DFT results

rev-vdW-DF2 run on rhombohedral ordered GaSe0.5S0.5 (R3m), +2% biaxial strain in the (0001) plane finished: hole eff. mass (directional harmonic avg.) = 0.243 m_0, ΔE vs. the undeformed cell = 6.148 meV per atom, average in-plane normal stress (+ tensile, − compressive) = 2.141 GPa
r2SCAN meta-GGA run on CaNi4B4 (P42/n) finished: Ni 3d orbital occupancy per atom = 8.7, occupied Ni 3d band center relative to the Fermi level = -2.85 eV, B 2p orbital occupancy per atom = 2.8, occupied B 2p band center relative to the Fermi level = -4.51 eV
r2SCAN meta-GGA run on orthorhombic La2Pd3Zn (Fmmm) finished: La 5d orbital occupancy per atom = 2.1, occupied La 5d band center relative to the Fermi level = -2.43 eV, La 4f orbital occupancy per atom = 0.2, occupied La 4f band center relative to the Fermi level = -2.18 eV, Pd 4d orbital occupancy per atom = 9.4, occupied Pd 4d band center relative to the Fermi level = -3.06 eV
r2SCAN meta-GGA run on orthorhombic BaAcBiO4 (Imma) finished: Ac 6d orbital occupancy per atom = 1.1, normalized first moment of the occupied Ac 6d projected density of states about the VBM = -2.67 eV, Ac 5f orbital occupancy per atom = 0.5, normalized first moment of the occupied Ac 5f projected density of states about the VBM = -2.22 eV, O 2p orbital occupancy per atom = 5.0, normalized first moment of the occupied O 2p projected density of states about the VBM = -2.08 eV
r2SCAN+rVV10 run on non-crystalline Hf29.6Lu4.4O65.9 (remark: a learned potential made the glass) finished: density = 9.516 g cm⁻³, Young's modulus E = 145 GPa, mean number of nearest neighbours around a cation = 6.44, average bond distance = 2.126 angstrom, energy of formation = -3.74 eV per atom
r2SCAN + SOC run on AgRhS2 (P21/m), holes (remark: The undoped crystal's own electrons and holes change the coefficient by 10 μV/K or more up to 10¹⁸ per cm³ at 600 K and up to 10¹⁹ at 900 K, and the second set's often at heavier doping and lower temperature too. Those values, of which some even have their sign reversed, hang on the gap, and on giving electrons and holes the same relaxation time. r2SCAN usually makes a gap too narrow. HSE06 gives these bands a gap of 1.62 eV) finished: thermoelectric power at 600 K and a carrier density of 1e+18 cm⁻³ = 749 μV K⁻¹, thermoelectric power at 600 K and a carrier density of 1e+19 cm⁻³ = 575 μV K⁻¹, thermoelectric power at 600 K and a carrier density of 1e+20 cm⁻³ = 377 μV K⁻¹, thermoelectric power at 600 K and a carrier density of 1e+21 cm⁻³ = 188 μV K⁻¹
r2SCAN+U run on (010) orthorhombic Na2TiCl4 surface (Pbam), top layer Na, then Cl and, on the other side, top layer Cl, then Ti finished: mean surface energy γ = 0.31 J m-2, half the trace of the mean surface stress tensor (tensile positive) = 0.1 N/m
r2SCAN+rVV10 run on cattiite (Mg3(PO4)2·22H2O) finished: formation energy per atom = -1.4 eV per atom
r2SCAN meta-GGA run on monoclinic GaAlSn (P21/m) finished: density of states at the Fermi level = 0.40 per eV per atom
DFT (PBEsol) run on rhombohedral ZnInAsSe (R3m), +1% biaxial strain in the (0001) plane (remark: doubtful: the gap is so narrow that the bands may be crossed or inverted) finished: calculated min. direct gap = 0.071 eV
r2SCAN with HSE06 band edges run on monoclinic CdSiAsP (Cc), substitutional Nb impurity at the Si site finished: unpaired electron count at charge +1 = 0.00, unpaired electron count at charge 0 = 1, unpaired electron count at charge -1 = 2
r2SCAN meta-GGA run on rhombohedral Ba3TeO6 (R-3) finished: C15 = 3.7 GPa